compound	symmetry	system	functional	remark	result
Sc₂FeCuCo₄C₂	I4/mmm	under 4 GPa pressure	DFT-r2SCAN	-	density of states within about 0.2 eV of the Fermi level 0.555 states/eV per atom
SrNiGe2	Cmcm	+2.4% biaxial strain in the (010) plane	DFT-r2SCAN	-	density of states within about 0.2 eV of the Fermi level 0.520 states/eV per atom; energy relative to the unstrained cell 7.478 meV/atom; mean in-plane stress, positive in tension 2.571 GPa
Au2In2Sb	P-3m1	-2% biaxial strain in the (0001) plane	DFT-r2SCAN	doubtful	density of states within about 0.2 eV of the Fermi level 0.349 states/eV per atom
V₂Al₅Fe	Cmmm	under 2.5 GPa pressure	DFT-r2SCAN	-	density of states within about 0.2 eV of the Fermi level 0.288 states/eV per atom; spin polarisation near the Fermi level -76.76 %; largest spin moment on one atom 2.834 μB
KAu₃Sn₃	Pmmn	(100) slab, 11.6 Å thick film	HSE12s	-	density of states within about 0.2 eV of the Fermi level 0.325 states/eV per atom
TaReS₃Te	P3m1	-	r²SCAN+D3(BJ)	-	density of states within about 0.2 eV of the Fermi level 0.707 states/eV per atom
WNi₄Al₃	I4/mmm	uniaxially strained by +2% along [001], zero transverse strain	DFT-PBEsol	-	density of states within about 0.2 eV of the Fermi level 0.554 states/eV per atom; energy relative to the unstrained cell 3.869 meV/atom; uniaxial stress, positive in tension 4.816 GPa
CaZn₂GaSi	I4mm	fixed SrZn₂GaSi cell	DFT-PBEsol	-	density of states within about 0.2 eV of the Fermi level 0.231 states/eV per atom